Simulation summary

crystal; symmetry; system; theory; remark; (1+/1−) transition level above the valence band [eV]; (1+/1−) transition level below the conduction band [eV]
CsAgHfTe3; P21/m; H_i defect; r²SCAN+rVV10 with HSE06 band edges; further charges may be stable; 0.19; 0.59